## Ag$_3$PS$_4$ in No. 31, Ag interstitial, at the allowed chemical potentials that minimize its formation energy
r2SCAN with HSE06 band edges results
formation energy ΔE$_f$ with the Fermi level at the center of the bandgap: 0.93 eV

## AuSbO3 in C2/m, interstitial H, in equilibrium with the phases into which the crystal would decompose
r2SCAN with HSE06 band edges results
remark: further charges may be stable; The perfect crystal gains by a distortion that a defect or a carrier set off in another calculation, so it is probably unstable at 0 K, and these numbers are for the undistorted form
formation energy ΔE$_f$ with the Fermi level at the center of the bandgap: 1.19 eV

## Ag3HfF7 in Cm, Ag vacancy, site 4b at 0.01 0.21 0.6, in the growth that favours it most
r2SCAN with HSE06 band edges results
remark: further charges may be stable
formation energy ΔE$_f$ with the Fermi level at the center of the bandgap: 0.05 eV

## LaPS in Pnma, Br on S's site, site 4c at 0.01 0.25 0.31, in the growth that favours it most
r2SCAN with HSE06 band edges results
remark: further charges may be stable
formation energy ΔE$_f$ with the Fermi level at the center of the bandgap: -0.20 eV

## L-SbOF, O vacancy, at the allowed chemical potentials that minimize its formation energy
r2SCAN+rVV10 with HSE06 band edges results
remark: further charges may be stable
formation energy ΔE$_f$ with the Fermi level at the center of the bandgap: 1.57 eV

## KAuS$_5$ in No. 72, As atom occupying a S lattice site, lattice site 16k, frac. coords. 0.21 0.18 0.11, growth environment most conducive to this defect
r2SCAN with HSE06 band edges results
formation energy ΔE$_f$ with the Fermi level at the center of the bandgap: 1.17 eV

## SrHg2O2Cl2 in P21/c, O vacancy, site 4e at 0.15 0.68 0.73, in equilibrium with the phases into which the crystal would decompose
r2SCAN with HSE06 band edges results
remark: further charges may be stable
formation energy ΔE$_f$ with the Fermi level at the center of the bandgap: 0.70 eV

## alpha-ZnSO$_4$, Li in an interstitial position, at the allowed chemical potentials that minimize its formation energy
r2SCAN with HSE06 band edges results
remark: further charges may be stable; By its imaginary polar vibration the perfect crystal would distort at 0 K, and these numbers are for the undistorted form
formation energy ΔE$_f$ with the Fermi level at the center of the bandgap: 0.48 eV

## 3C-SiC in No. 216, La atom occupying a Si lattice site, at the allowed chemical potentials that minimize its formation energy
r2SCAN with HSE06 band edges results
formation energy ΔE$_f$ with the Fermi level at the center of the bandgap: 6.66 eV

## ZnGa$_4$As$_4$S in No. 160, antisite Ga on the Zn sublattice, at the allowed chemical potentials that minimize its formation energy
r2SCAN with HSE06 band edges results
remark: further charges may be stable
formation energy ΔE$_f$ with the Fermi level at the center of the bandgap: 0.46 eV

## enargite-type Cu$_3$PSe$_4$, Cu vacancy, lattice site 2a (0 0.15 0), growth environment most favourable for its incorporation
r2SCAN with HSE06 band edges results
formation energy ΔE$_f$ with the Fermi level at the center of the bandgap: -0.37 eV

## Ir3Si5 in P21/c, As on Si's site, site 4e at 0.45 0.22 0.31, in the growth that favours it most
r2SCAN with HSE06 band edges results
formation energy ΔE$_f$ with the Fermi level at the center of the bandgap: 0.85 eV

## orthorhombic LaScO$_3$, antisite La on the Sc sublattice, at the allowed chemical potentials that minimize its formation energy
r2SCAN with HSE06 band edges results
formation energy ΔE$_f$ with the Fermi level at the center of the bandgap: 1.77 eV

## Sb$_3$O$_4$F in No. 14, F vacancy, at the allowed chemical potentials that minimize its formation energy
r2SCAN with HSE06 band edges results
formation energy ΔE$_f$ with the Fermi level at the center of the bandgap: 0.71 eV

## CuPdSbS$_3$ in No. 19, F atom occupying a S lattice site, lattice site 4a (0.22 0.13 0.91), growth environment most favourable for its incorporation
r2SCAN with HSE06 band edges results
remark: further charges may be stable
formation energy ΔE$_f$ with the Fermi level at the center of the bandgap: 1.19 eV

## BaGa(BO3)F2 in P63/m, K on Ba's site, in the growth that favours it most
r2SCAN with HSE06 band edges results
remark: further charges may be stable
formation energy ΔE$_f$ with the Fermi level at the center of the bandgap: -0.13 eV